Computed values

r2SCAN run on trigonal Nb6Li3O11 (space group P-3m1, no. 164) finished: cell volume (20 atoms) = 232.8 Å³
r2SCAN run on monoclinic GaTcSc4 (space group P21/m, no. 11) finished: unit cell volume = 240.4 Å³, number of atoms in the cell = 12
r2SCAN run on orthorhombic Ru3CoEu2Si4 (space group C222, no. 21) finished: unit cell volume (Z = 2) = 337.7 Å³, volume per atom = 16.89 Å³
BEEF-vdW run on tetragonal Ni2PtHf (space group P4/mmm, no. 123) finished: cell volume V (Z = 1) = 57.31 Å³
EAM (force field) run on NiCu3 (space group Pm-3m) finished: cell volume = 46.44 Å³, number of atoms in the cell = 4
EAM (force field) run on orthorhombic Ag5Cu3Pd (space group Imm2, no. 44) finished: cell volume = 275.9 Å³, number of atoms in the cell = 18
r²SCAN+rVV10 run on monoclinic PuCdCl6 (space group C2/m, no. 12) finished: unit cell volume (16 atoms) = 438.9 Å³, volume per atom = 27.43 Å³
PBEsol run on Sn3Te4 (space group C2/m) finished: volume of the unit cell = 430.9 Å³, number of formula units Z = 2
PBE+D3(BJ) run on orthorhombic Mo3NbS8 (space group Pmm2, no. 25) finished: volume of the conventional unit cell (12 atoms) = 210.0 Å³
PBEsol run on monoclinic CuCdSr4P2As2 (space group Cm, no. 8) finished: volume of the unit cell = 526.3 Å³, number of formula units Z = 2
PBEsol run on rhombohedral NbZrC2 (space group R-3m, no. 166) finished: cell volume (hexagonal axes, Z = 3) = 141.3 Å³, volume per atom = 11.78 Å³
MACE-MPA-0 (machine-learned potential) run on Mg2CdZn2Se5 (space group Imm2) finished: volume of the conventional unit cell = 526.2 Å³, number of atoms in the cell = 20, volume per atom = 26.31 Å³